HSE06 predicts that O₄Rb₂TaTl (I4̄, no. 82) has a theoretical minimum vertical gap between the valence and conduction bands of 3.97 eV, a theoretical band gap including spin-orbit coupling of 3.61 eV and a theoretical Eg^dir (with SOC) of 3.86 eV.
r²SCAN + SOC predicts that Mg₂CdBr₆·12H₂O (R3̄, no. 148) has a VB spin splitting of 0.00 meV, a valence-band linear Rashba/Dresselhaus spin-splitting coefficient of 0.00 eV Å, a spin splitting of the conduction band of 0.00 meV and a conduction band spin splitting parameter αc of 0.00 eV Å.
r²SCAN+rVV10 gives Fm3̄m LaS(100)/R3̄m B₆As(101̄1) a shortest nearest-neighbor distance across the interface of 2.64 Å and a dipole-induced potential shift at the interface of -3.24 eV.
r2SCAN gives AgLa₄MgZn₂ (R3̄m, no. 166) a 5d orbital population per La atom (occupied states) of 2.6, a normalized first moment of the occupied La 5d projected density of states about EF of -1.45 eV, a 4f orbital population per La atom (occupied states) of 0.1, a normalized first moment of the occupied La 4f projected density of states about EF of -0.96 eV, a 4d orbital population per Ag atom (occupied states) of 9.7 and a normalized first moment of the occupied Ag 4d projected density of states about EF of -5.22 eV.
r2SCAN gives CoMgN₂Sr (C2/m, no. 12) a K0 of 76 GPa.
r²SCAN+U+rVV10 gives Fe4(C2O4)(PO4)2·2H2O (P21/c) an E_hull of 30 meV per atom and a calculated density of 3.35 g cm⁻³.
PBEsol predicts that Hg₄SSe₃ (R3m, no. 160) has a minimum optical phonon frequency ω_min at the Γ point (imaginary modes negative) of 18.62 cm-1.
r2SCAN predicts that In₂Mg₇ (C2/m, no. 12) has an E_f of -0.08 eV per atom.